Simulation summary

AsSbSnZn (I2₁2₁2₁) by r²SCAN+rVV10 -> √⟨u_a²⟩ of Sb at 298 K 0.108 Å, b-axis RMS displacement of Sb at 298 K 0.106 Å, root mean square atomic displacement (Sb, ∥ c, 298 K) 0.103 Å, √⟨u_a²⟩ of As at 298 K 0.103 Å, b-axis RMS displacement of As at 298 K 0.103 Å, root mean square atomic displacement (As, ∥ c, 298 K) 0.106 Å
Tb7Cu2Te2 (Imm2), (001) surface by r2SCAN -> specific surface energy 0.89 J/m2
CuNi₂Sc₃ (P4/mmm) by r2SCAN -> Im ε_inter at ħω = 0.5 eV 37, Im ε_inter at ħω = 0.75 eV 26, Im ε_inter at ħω = 1 eV 15, Im ε_inter at ħω = 1.25 eV 9.1, Im ε_inter at ħω = 1.5 eV 5.7, Im ε_inter at ħω = 2 eV 5.7
amorphous Zn₀.₇₉Ga₀.₂₁O₁.₁₀₅ by r²SCAN+rVV10 (remark: a learned potential made the glass) -> harmonic specific heat at 100 K 0.237 J/g·K, harmonic specific heat at 150 K 0.332 J/g·K, harmonic specific heat at 200 K 0.404 J/g·K, harmonic specific heat at 250 K 0.457 J/g·K, harmonic specific heat at 300 K 0.495 J/g·K, harmonic specific heat at 400 K 0.542 J/g·K
GeNi₄Si₃ (Pm) by r2SCAN -> unscreened Drude ħω_p 5.37 eV, lowest principal unscreened plasma frequency 4.86 eV, lowest plasmon frequency 20.56 eV, opaque-surface solar absorptance α_sol 46 %, T_lum (film thickness 10 nm) 21 %, width of the photon-energy range with hyperbolic dispersion 0.00 eV
Au₃PbPd₄ (I4/mmm) by r2SCAN -> mean Bader charge on palladium atoms -0.03 e, mean Bader charge on gold atoms -0.19 e, mean Bader charge on lead atoms 0.70 e
perovskite samarium scandium oxide by r²SCAN+D3 -> elastic stiffness c33 301 GPa, elastic stiffness c44 90.1 GPa, elastic stiffness c66 110 GPa
Pb₃S₂Se₃Sn₂ (R3m) by PBEsol -> lowest optical phonon frequency at Γ (imaginary shown as negative) 34.87 1/cm
NiPt₅Rh₂ (Fmmm) by r2SCAN -> size of the spin moment per nickel atom with spin-orbit interaction included 1.06 μB, size of the spin moment per rhodium atom with spin-orbit interaction included 0.94 μB, size of the spin moment per platinum atom with spin-orbit interaction included 0.36 μB, total spin magnetic moment with spin-orbit coupling 4.54 μB per formula unit
Al₄Co₄La₃ (I4̄3m) by r2SCAN -> electronic DOS at the Fermi energy 0.70 per eV per atom
MgO₄Zn₃ (Cm), substitutional aluminum on the zinc site, on the 2a site, fractional coordinates 0.75, 0, 0.41 by DD-RSH-CAM -> transition level ε(1+/0) measured from the VBM 4.68 eV, transition level ε(1+/0) measured down from the CBM 0.05 eV
AgCl₅CuK (C2/c) by r²SCAN+U+rVV10 -> E_hull 66 meV/atom, theoretical density 3.21 g cm⁻³
C14 Be₂V by r2SCAN -> shear modulus G 135 GPa, modulus of elasticity in tension 314 GPa, ν 0.16, theoretical density 3.94 g cm⁻³, bulk modulus 154 GPa, universal anisotropy 0.02 [expt.: density = 3.8 g/cm³ (specific gravity)]
silicon(IV) selenide (SiSe₂) (P3̄m1), under biaxial strain of +2.25% in the (0001) plane, other dimensions fixed by LDA -> effective mass of electrons 0.29 m0
CoGaNbO₆ (P312) by r²SCAN+U -> E_f -2.00 eV per atom
Ag₃S₂ (Fdd2) by r2SCAN -> Im ε_inter at ħω = 3 eV 3.3, Im ε_inter at ħω = 5 eV 6.6
AlZnZr₂ (Cmmm) by r2SCAN -> V/N 18.8 A^3/atom
In₆Ir₄Sr (I4̄2m) by r2SCAN -> Im ε_inter at ħω = 3 eV 10, Im ε_inter at ħω = 5 eV 8.7
TiHf2NbC4 (P2/m), neutral Hf vacancy (site 2 of 2), 32-atom cell by SCAN+rVV10 -> DOS near EF (about ±0.4 eV) 0.232 states/eV per atom
Cd₂K₂SrTe₄ (C2/m) by LDA (remark: doubtful: it includes the strain energy of another functional's geometry) -> E_f -0.92 eV per atom
NOTi₆ (R3̄) by LDA -> DOS near EF (about ±0.4 eV) 0.764 states/eV per atom
CoO₈Pt₃ (R3̄m) by r²SCAN+rVV10 -> first-order pressure coefficient of the electronic gap -8.4 meV/GPa, calculated band-gap deformation potential dE_g/d ln V 0.45 eV, calculated rate of change of the minimum vertical gap with the natural logarithm of volume 0.47 eV, logarithmic derivative of the magnetic moment with respect to volume 0.37, bulk modulus 53.7 GPa
LiMnP2S6 (C2) by HSE06 -> calculated band gap 0.84 eV
CuFSeSr (P4/nmm) by r2SCAN -> Fröhlich α (electrons) 1.27, electron polaron stabilization energy 39 meV, electron-polaron mass m_pol 0.36 m0, average LO phonon energy 30 meV